Simulation summary

compound & symmetry & method & result \\
\hline
CuZnF5 & C2/c & r²SCAN & unit cell volume (28 atoms) 328.7 Å³ \\
TaPbSe2 & P63/mmc & r²SCAN & unit cell volume 196.3 Å³; number of atoms in the cell 8 \\
tetragonal intermetallic TiPdPb & P$\bar{4}$, #81 & r²SCAN & unit cell volume (60 atoms) 1229 Å³ \\
orthorhombic Pb$_{2}$ZrO$_{6}$ (lead zirconium oxide) & Pbcn, #60 & r²SCAN & unit cell volume (36 atoms) 479.5 Å³ \\
Na3Cu2As2 & Pm & r²SCAN & unit cell volume (7 atoms) 164.3 Å³ \\
W2CoPt & I4/mmm & r²SCAN & volume of the unit cell (Z = 2) 114.2 Å³; volume per atom 14.27 Å³ \\
BiNbTe4 & P21/m & GGA-PBEsol & volume of the unit cell (Z = 2) 342.8 Å³; volume per atom 28.57 Å³ \\
trigonal BeCd$_{2}$Se$_{2}$Te & P3m1, #156 & GGA-PBEsol & unit-cell volume (Z = 1) 155.7 Å³ \\
Ni2Cu2InBi & P-6m2 & GGA-PBEsol & unit cell volume (6 atoms) 89.37 Å³ \\
rhombohedral AuBiTeSe & R3m, #160 & revPBE & unit cell volume (hexagonal axes) 331.6 Å³; number of formula units Z 3 \\
Cs3Nd2ErSe6 & C2/m & r2SCAN+rVV10 & cell volume V (Z = 2) 796.3 Å³ \\
tetragonal TaWC$_{2}$ (tantalum tungsten carbide) & P4/mmm, #123 & GGA-PBE & conventional cell volume (4 atoms) 43.35 Å³ \\
hexagonal intermetallic BaAgBi & P6$_{3}$/mmc, #194 & PET-OMAD-S (machine-learned potential) & unit-cell volume (6 atoms) 192.5 Å³ \\
KAlB14 & Imma & r²SCAN & volume of the unit cell (64 atoms) 519.7 Å³; volume per atom 8.120 Å³ \\
hexagonal LiTiNO & P$\bar{6}$m2, #187 & r²SCAN & volume of the unit cell (4 atoms) 40.06 Å³ \\
tetragonal Sc$_{2}$MgInC (scandium magnesium indium carbide) & P4/mmm, #123 & r²SCAN & unit cell volume 91.70 Å³; number of atoms in the cell 5 \\